Computed values

- orthorhombic Ba1 K1 P1 S4 (space group Pnma): r²SCAN+rVV10 shifted to the HSE06 gap direct-transition absorption onset at α = 1 × 10⁴ cm⁻¹ 3.98 eV, computed optical absorption onset relative to Eg 0.68 eV, direct-transition absorption onset at α = 10 × 10⁴ cm⁻¹ 4.71 eV, optical absorption coefficient for vertical transitions at a wavelength of 589 nm 0.00 per μm, ideal solar cell efficiency η (thickness L = 0.5 μm, direct absorption) 0.4 %
- monoclinic Dy2 K3 O6 Tm1 (space group C2/m): r²SCAN shifted to the HSE06 gap (remark: 4f levels left out) direct-transition absorption onset at α = 1 × 10⁴ cm⁻¹ 5.76 eV, computed optical absorption onset relative to Eg 0.18 eV, direct-transition absorption onset at α = 10 × 10⁴ cm⁻¹ 5.89 eV, optical absorption coefficient for vertical transitions at a wavelength of 589 nm 0.00 per μm, ideal solar cell efficiency η (thickness L = 0.5 μm, direct absorption) 0.0 %
- Cs2CaThS4 (space group P2/m): r²SCAN+rVV10 shifted to the HSE06 gap direct-transition absorption onset at α = 1 × 10⁴ cm⁻¹ 3.50 eV, computed optical absorption onset relative to Eg 0.53 eV, direct-transition absorption onset at α = 10 × 10⁴ cm⁻¹ 3.97 eV, optical absorption coefficient for vertical transitions at a wavelength of 589 nm 0.00 per μm, ideal solar cell efficiency η (thickness L = 0.5 μm, direct absorption) 1.6 %
- monoclinic Be2 F7 Li2 Rb1 (space group P2_1/c): r²SCAN shifted to the HSE06 gap direct-transition absorption onset at α = 1 × 10⁴ cm⁻¹ 10.01 eV, computed optical absorption onset relative to Eg 0.31 eV, direct-transition absorption onset at α = 10 × 10⁴ cm⁻¹ 10.62 eV, optical absorption coefficient for vertical transitions at a wavelength of 589 nm 0.00 per μm, ideal solar cell efficiency η (thickness L = 0.5 μm, direct absorption) 0.0 %
- monoclinic Bi1 F5 Mg1 (space group P2_1/c): r²SCAN shifted to the HSE06 gap direct-transition absorption onset at α = 1 × 10⁴ cm⁻¹ 6.84 eV, computed optical absorption onset relative to Eg 0.41 eV, direct-transition absorption onset at α = 10 × 10⁴ cm⁻¹ 7.01 eV, optical absorption coefficient for vertical transitions at a wavelength of 589 nm 0.00 per μm, ideal solar cell efficiency η (thickness L = 0.5 μm, direct absorption) 0.0 %
- monoclinic Br1 F1 Ge1 (space group P2_1/m): r²SCAN+rVV10 shifted to the HSE06 gap direct-transition absorption onset at α = 1 × 10⁴ cm⁻¹ 3.62 eV, computed optical absorption onset relative to Eg 0.31 eV, direct-transition absorption onset at α = 10 × 10⁴ cm⁻¹ 3.69 eV, optical absorption coefficient for vertical transitions at a wavelength of 589 nm 0.00 per μm, ideal solar cell efficiency η (thickness L = 0.5 μm, direct absorption) 0.7 %
- BiAsO3 (space group P21/c): r²SCAN shifted to the HSE06 gap+SOC direct-transition absorption onset at α = 1 × 10⁴ cm⁻¹ 3.09 eV, computed optical absorption onset relative to Eg 0.08 eV, direct-transition absorption onset at α = 10 × 10⁴ cm⁻¹ 3.55 eV, optical absorption coefficient for vertical transitions at a wavelength of 589 nm 0.00 per μm, ideal solar cell efficiency η (thickness L = 0.5 μm, direct absorption) 3.4 %
- CuBO2 (space group I-42d): r²SCAN shifted to the HSE06 gap direct-transition absorption onset at α = 1 × 10⁴ cm⁻¹ 3.47 eV, computed optical absorption onset relative to Eg 0.56 eV, direct-transition absorption onset at α = 10 × 10⁴ cm⁻¹ 5.55 eV, optical absorption coefficient for vertical transitions at a wavelength of 589 nm 0.00 per μm, ideal solar cell efficiency η (thickness L = 0.5 μm, direct absorption) 1.6 %
- monoclinic Cs1 I6 K2 Rb3 (space group C2/m): r²SCAN+rVV10 shifted to the HSE06 gap direct-transition absorption onset at α = 1 × 10⁴ cm⁻¹ 4.94 eV, computed optical absorption onset relative to Eg 0.02 eV, direct-transition absorption onset at α = 10 × 10⁴ cm⁻¹ 5.70 eV, optical absorption coefficient for vertical transitions at a wavelength of 589 nm 0.00 per μm, ideal solar cell efficiency η (thickness L = 0.5 μm, direct absorption) 0.0 %
- orthorhombic Cr1 Mg2 N4 Sr1 (space group Pmn2_1): r²SCAN shifted to the HSE06 gap direct-transition absorption onset at α = 1 × 10⁴ cm⁻¹ 2.99 eV, computed optical absorption onset relative to Eg 0.26 eV, direct-transition absorption onset at α = 10 × 10⁴ cm⁻¹ 3.07 eV, optical absorption coefficient for vertical transitions at a wavelength of 589 nm 0.00 per μm, ideal solar cell efficiency η (thickness L = 0.5 μm, direct absorption) 4.4 %
- monoclinic Ca3 Cs2 O16 S4 (space group P2_1/c): r²SCAN shifted to the HSE06 gap direct-transition absorption onset at α = 1 × 10⁴ cm⁻¹ 8.22 eV, computed optical absorption onset relative to Eg 1.01 eV, direct-transition absorption onset at α = 10 × 10⁴ cm⁻¹ 8.73 eV, optical absorption coefficient for vertical transitions at a wavelength of 589 nm 0.00 per μm, ideal solar cell efficiency η (thickness L = 0.5 μm, direct absorption) 0.0 %
- NaTl2Rh3F12 (space group R-3m): r²SCAN shifted to the HSE06 gap direct-transition absorption onset at α = 1 × 10⁴ cm⁻¹ 3.36 eV, computed optical absorption onset relative to Eg 0.13 eV, direct-transition absorption onset at α = 10 × 10⁴ cm⁻¹ 4.01 eV, optical absorption coefficient for vertical transitions at a wavelength of 589 nm 0.00 per μm, ideal solar cell efficiency η (thickness L = 0.5 μm, direct absorption) 1.7 %
- hexagonal Dy2O3: r²SCAN shifted to the HSE06 gap (remark: 4f levels left out) direct-transition absorption onset at α = 1 × 10⁴ cm⁻¹ 6.00 eV, computed optical absorption onset relative to Eg 0.25 eV, direct-transition absorption onset at α = 10 × 10⁴ cm⁻¹ 6.27 eV, optical absorption coefficient for vertical transitions at a wavelength of 589 nm 0.00 per μm, ideal solar cell efficiency η (thickness L = 0.5 μm, direct absorption) 0.0 %
- Ba3CaF8 (space group I4/mmm): r²SCAN shifted to the HSE06 gap direct-transition absorption onset at α = 1 × 10⁴ cm⁻¹ 8.78 eV, computed optical absorption onset relative to Eg 0.27 eV, direct-transition absorption onset at α = 10 × 10⁴ cm⁻¹ 9.74 eV, optical absorption coefficient for vertical transitions at a wavelength of 589 nm 0.00 per μm, ideal solar cell efficiency η (thickness L = 0.5 μm, direct absorption) 0.0 %
- monoclinic I4 Na1 Y1 (space group P2/m): r²SCAN+rVV10 shifted to the HSE06 gap direct-transition absorption onset at α = 1 × 10⁴ cm⁻¹ 3.39 eV, computed optical absorption onset relative to Eg 0.15 eV, direct-transition absorption onset at α = 10 × 10⁴ cm⁻¹ 4.37 eV, optical absorption coefficient for vertical transitions at a wavelength of 589 nm 0.00 per μm, ideal solar cell efficiency η (thickness L = 0.5 μm, direct absorption) 1.6 %
- monoclinic F1 O4 Th1 V1 (space group C2/m): r²SCAN shifted to the HSE06 gap direct-transition absorption onset at α = 1 × 10⁴ cm⁻¹ 4.90 eV, computed optical absorption onset relative to Eg 0.26 eV, direct-transition absorption onset at α = 10 × 10⁴ cm⁻¹ 5.20 eV, optical absorption coefficient for vertical transitions at a wavelength of 589 nm 0.00 per μm, ideal solar cell efficiency η (thickness L = 0.5 μm, direct absorption) 0.0 %
- Na2Co(AsO4)(CO3) (space group P21/m): r²SCAN+U shifted to the HSE06 gap direct-transition absorption onset at α = 1 × 10⁴ cm⁻¹ 4.40 eV, computed optical absorption onset relative to Eg 0.37 eV, direct-transition absorption onset at α = 10 × 10⁴ cm⁻¹ 4.69 eV, optical absorption coefficient for vertical transitions at a wavelength of 589 nm 0.00 per μm, ideal solar cell efficiency η (thickness L = 0.5 μm, direct absorption) 0.0 %
- triclinic Na4P4O12·4H2O: r²SCAN shifted to the HSE06 gap direct-transition absorption onset at α = 1 × 10⁴ cm⁻¹ 7.66 eV, computed optical absorption onset relative to Eg 0.54 eV, direct-transition absorption onset at α = 10 × 10⁴ cm⁻¹ 8.87 eV, optical absorption coefficient for vertical transitions at a wavelength of 589 nm 0.00 per μm, ideal solar cell efficiency η (thickness L = 0.5 μm, direct absorption) 0.0 %
- triclinic Cu1 O14 S2 Sm2 Te2 (space group P-1): r²SCAN shifted to the HSE06 gap (remark: 4f levels left out) direct-transition absorption onset at α = 1 × 10⁴ cm⁻¹ 4.65 eV, computed optical absorption onset relative to Eg 0.29 eV, direct-transition absorption onset at α = 10 × 10⁴ cm⁻¹ 4.70 eV, optical absorption coefficient for vertical transitions at a wavelength of 589 nm 0.00 per μm, ideal solar cell efficiency η (thickness L = 0.5 μm, direct absorption) 0.0 %
- trigonal F9 Fe1 Ga2 (space group P-3m1): r²SCAN+U shifted to the HSE06 gap direct-transition absorption onset at α = 1 × 10⁴ cm⁻¹ 5.70 eV, computed optical absorption onset relative to Eg 0.34 eV, direct-transition absorption onset at α = 10 × 10⁴ cm⁻¹ 6.00 eV, optical absorption coefficient for vertical transitions at a wavelength of 589 nm 0.00 per μm, ideal solar cell efficiency η (thickness L = 0.5 μm, direct absorption) 0.0 %
- trigonal Br6 In1 Na1 Th1 (space group P-31c): r²SCAN+rVV10 shifted to the HSE06 gap direct-transition absorption onset at α = 1 × 10⁴ cm⁻¹ 3.95 eV, computed optical absorption onset relative to Eg 0.38 eV, direct-transition absorption onset at α = 10 × 10⁴ cm⁻¹ 4.24 eV, optical absorption coefficient for vertical transitions at a wavelength of 589 nm 0.00 per μm, ideal solar cell efficiency η (thickness L = 0.5 μm, direct absorption) 0.1 %
- monoclinic ZrO2: r²SCAN shifted to the HSE06 gap direct-transition absorption onset at α = 1 × 10⁴ cm⁻¹ 5.28 eV, computed optical absorption onset relative to Eg 0.06 eV, direct-transition absorption onset at α = 10 × 10⁴ cm⁻¹ 6.05 eV, optical absorption coefficient for vertical transitions at a wavelength of 589 nm 0.00 per μm, ideal solar cell efficiency η (thickness L = 0.5 μm, direct absorption) 0.0 %
- tetragonal C2 Cu1 K1 (space group P4_2/mmc): r²SCAN shifted to the HSE06 gap direct-transition absorption onset at α = 1 × 10⁴ cm⁻¹ 3.10 eV, computed optical absorption onset relative to Eg 0.01 eV, direct-transition absorption onset at α = 10 × 10⁴ cm⁻¹ 3.36 eV, optical absorption coefficient for vertical transitions at a wavelength of 589 nm 0.00 per μm, ideal solar cell efficiency η (thickness L = 0.5 μm, direct absorption) 3.4 %
- monoclinic CH7N3O4S (space group P2_1/c): r²SCAN+rVV10 shifted to the HSE06 gap direct-transition absorption onset at α = 1 × 10⁴ cm⁻¹ 7.24 eV, computed optical absorption onset relative to Eg 0.00 eV, direct-transition absorption onset at α = 10 × 10⁴ cm⁻¹ 7.25 eV, optical absorption coefficient for vertical transitions at a wavelength of 589 nm 0.00 per μm, ideal solar cell efficiency η (thickness L = 0.5 μm, direct absorption) 0.0 %